DFT results

| Crystal | Space group | Functional | Result |
|---|---|---|---|
| hexagonal NpBr₃ | P6₃/m, No. 176 | HSE06 | volume of the conventional unit cell 243.9 Å³; number of atoms in the cell 8 |
| Pt4AgGe | P-1 | r²SCAN+rVV10 | volume of the conventional unit cell (48 atoms) 739.7 Å³ |
| trigonal CoNiCu | P3m1, No. 156 | EAM (force field) | volume of the conventional unit cell (3 atoms) 33.78 Å³ |
| trigonal LaLuO₃ | P3m1, No. 156 | SevenNet-0 (machine-learned potential) | volume of the conventional unit cell 73.78 Å³; number of atoms in the cell 5 |